First-principles data

| compound | space group | system | theory | remark | result | experimental value |
|---|---|---|---|---|---|---|
| Ca2MgBiN | P4/mmm | at 300 K | r2SCAN | metallic, and in good metals electrons carry most of the heat; the lattice part leaves out scattering by electrons, so may be too high | phonon thermal conductivity in the a direction inside one 100 nm grain 3.3 W m-1 K-1; intragranular κ_lat along the b axis (grain size 100 nm) 3.3 W m-1 K-1; lattice thermal conductivity along the c axis within a single 100 nm grain 4.3 W m-1 K-1 | - |
| Ti2ScSe4 | C2/m | - | r2SCAN | - | mean Ti spin magnetic moment including the spin polarization it induces 1.29 μ_B | - |
| NdCd(110) (Pm-3m) on a KAs(001) (P212121) substrate | - | - | r2SCAN+rVV10 | - | shortest distance across the interface 2.82 Å; interfacial dipole shift 1.99 eV | - |
| Sb2Te2S | R-3m | N on the Te site, in the growth that favours it most | r2SCAN+rVV10 with HSE06 band edges | - | defect formation energy with EF halfway between the VBM and CBM 2.53 eV | - |
| NbSiSe | P4/nmm | +1.6% biaxial strain in the (001) plane | rev-vdW-DF2 | - | density of electronic states g(E) within roughly 0.2 eV on either side of the Fermi level 0.471 states/eV per atom; E_strained − E_unstrained 7.000 meV/atom; average in-plane stress (σxx + σyy)/2 (tensile > 0) 3.749 GPa | - |
| Ir2YP | Pnma | - | r2SCAN, with independent particles | - | film extinction coefficient at 365 nm 2.20; thin-film refractive index (n) at λ = 365 nm 2.80 | - |
| SnGaTi4 | P-6m2 | -0.5% biaxial strain in the (0001) plane | PBEsol | - | mean atomic volume 16.6 Å^3/atom | - |
| Zn3Ir2Ti3 | P-62m | - | r2SCAN | - | resistivity–mean free path product along the worst axis 18.2 ×10⁻¹⁶ Ω m² | - |
| CsKOsO4 | I-4 | on the lattice of CsRbOsO4 | HISS+SOC | - | softest optical mode frequency at q = 0 (negative if unstable) 48.43 cm^-1 | - |
| AuRu6Nb5 | Immm | - | r2SCAN | - | computed electronic band gap 0.00 eV | - |
| KAlSe2O8 | C2/m | - | HSE06+BSE | - | ground-state direct-exciton binding energy 2.260 eV; lowest bright exciton energy 3.743 eV; BSE refractive index at 589 nm 1.691 | - |
| Al2AgNiRu | I4mm | +1.5% biaxial strain in the (001) plane | r2SCAN | - | out-of-plane strain normal to (001) -1.591 % | - |
| Al4Sc3YSi4 | Cm | - | SevenNet-0 (machine-learned potential) | - | Hill shear modulus 32.55 GPa; isotropic Young's modulus in the Voigt–Reuss–Hill (VRH) scheme 87.21 GPa; VRH Poisson's ratio 0.340; isotropic aggregate VP 6.281 km/s; polycrystalline transverse sound velocity 3.094 km/s; θD^el 394.1 K | - |
| BiPb2Rb2Sb | P3m1 | - | r2SCAN+rVV10 | - | energy above hull (E_hull) 16 meV/atom; cohesive energy of the solid 2.58 eV atom⁻¹; theoretical density 6.25 g/cc; E_form (SOC) -0.382 eV atom⁻¹ | - |
| Rb2CdCl4 | I4/mmm | Ag on Cd's site, in the growth that favours it most | r2SCAN+rVV10 with HSE06 band edges | - | defect formation energy with EF halfway between the VBM and CBM 0.24 eV | - |
| Cu2Mg(PO4)2 | C2 | - | r2SCAN+U | - | magnetic moment 0.00 μ_B/atom | - |
| ZnCu2I4 | Cmcm | - | r2SCAN+rVV10 | - | theoretical density 5.38 g/cc; cohesive energy of the solid 2.62 eV atom⁻¹ | - |
| TbSmBr3 | C2/m | - | r2SCAN+rVV10 | - | mean atomic volume 30.1 Å^3/atom | - |
| C6H8BaN6O8 | P-1 | - | r2SCAN+rVV10 | - | formation energy per atom -0.97 eV atom⁻¹ | - |
| LiPr2(CN2)2F3 | C2/c | at 300 K | r2SCAN | - | a-axis lattice thermal conductivity 2.1 W m-1 K-1; κph ∥ b 2.4 W m-1 K-1; κL,c 2.3 W m-1 K-1 | - |
| NbTi2CN2 | Amm2 | - | SevenNet-0 (machine-learned potential) | doubtful: the cell is unstable against strain in DFT | Hill shear modulus 116.3 GPa; isotropic Young's modulus in the Voigt–Reuss–Hill (VRH) scheme 304.4 GPa; VRH Poisson's ratio 0.308; isotropic aggregate VP 8.370 km/s; polycrystalline transverse sound velocity 4.406 km/s; θD^el 668.5 K | - |
| SnK2Se3 | P-1 | (210)-oriented surface | r2SCAN+rVV10 | - | surface energy γ 0.25 J/m^2 | - |
| InCu2O4 | I41/a | - | r2SCAN and PBEsol+U | - | highest longitudinal-optic (LO) polar mode frequency 639 cm^-1 | - |
| YCu8Ag3 | R3m | - | r2SCAN | - | average Bader charge of Y 1.69 e; average Bader charge of Cu -0.16 e; average Bader charge of Ag -0.12 e | - |
| defect chalcopyrite Ga2ZnSe4 | I-4 | (110)-oriented surface, top layer a half layer of GaSe2, then Se, from the bulk band edges | HSE06 | - | surface EA 4.36 eV | - |
| zincblende MgS | - | electrons as charge carriers | HSE06 + spin-orbit coupling | - | Seebeck coefficient S at T = 900 K and doping concentration 1e+18 cm⁻³ -493 μV/K; Seebeck coefficient S at T = 900 K and doping concentration 1e+19 cm⁻³ -301 μV/K; Seebeck coefficient S at T = 900 K and doping concentration 1e+20 cm⁻³ -159 μV/K | - |
| GaVNi2 | P4/mmm | - | r2SCAN | - | local magnetic moment on Ni 0.44 μ_B; local magnetic moment on V 1.22 μ_B | - |
| BaTi4P6O24 | R-3 | at 600 K | r2SCAN | - | κL 1.4 W m-1 K-1; isotopically pure κph 1.4 W m-1 K-1; κph with boundary scattering for 100 nm grains 1.4 W m-1 K-1; lattice thermal diffusivity 0.52 mm²/s; CV per unit volume 2.70 MJ/(m³ K); heat-capacity-weighted phonon–phonon linewidth in per cent of frequency 5.8 | - |
| Ga2MnSbO8 | Cmmm | - | HSEsol | - | magnetic moment 0.17 μ_B/atom | - |
| A15 Fe | Pm-3n | - | PET-OMat-S (machine-learned potential) | - | isotropic aggregate VP 5.348 km/s; polycrystalline transverse sound velocity 3.250 km/s; θD^el 472.6 K | Fe (Im-3m): longitudinal speed of sound 5940 m/s (298 K); Fe (α (bcc), Im-3m): Debye temperature 470 K (ferromagnetic); Fe (α, Im-3m): transverse speed of sound 3.24 km/s (298 K) |
| Ac3Cu2AlO9 | P-3m1 | - | r2SCAN | - | basal-plane hole effective mass 2.2 m_0; hole effective mass along the c axis 1.8 m_0 | - |
| Cs2IrAgH6 | P-3m1 | - | r2SCAN | - | principal component of the electric field gradient at the cesium site 8.44 ×10²¹ V/m²; ηQ(Cs) 0.00; absolute value of the nuclear quadrupole coupling constant of cesium 0.700 MHz; frequency of the uppermost Cs NQR line 0.150 MHz; principal component of the electric field gradient at the silver site -22.9 ×10²¹ V/m²; ηQ(Ag) 0.00 | - |